Calculated properties

| crystal | symmetry | theory | result |
|---|---|---|---|
| rhombohedral Ga2Sc2AlN5 | R3m, No. 160 | r2SCAN | unit cell volume (hexagonal axes, 30 atoms) 298.8 Å³ |
| orthorhombic NaBaB3O6 | C2221, No. 20 | r2SCAN | unit cell volume (44 atoms) 582.6 Å³; volume per atom 13.24 Å³ |
| cubic BaCoWSnO6 | F-43m, No. 216 | SevenNet-l3i5 (machine-learned potential) | unit cell volume 540.7 Å³; number of formula units Z 4 |
| LuScV2O8 | I-4m2 | AM05 | unit cell volume 295.0 Å³; number of atoms in the cell 24 |
| W2Mo | Fmmm | PET-OMat-S (machine-learned potential) | unit cell volume (Z = 4) 192.6 Å³; volume per atom 16.05 Å³ |
| cubic IrBiSe | P213, No. 198 | PBEsol | unit cell volume 250.1 Å³; number of atoms in the cell 12; volume per atom 20.84 Å³ |
| triclinic MgH5AsO6 | P1, No. 1 | r2SCAN+rVV10 | unit cell volume 97.24 Å³; number of formula units Z 1; volume per atom 7.480 Å³ |
| HfTi3S8 | R-3m | LDA | unit cell volume (hexagonal axes) 674.6 Å³; number of formula units Z 3 |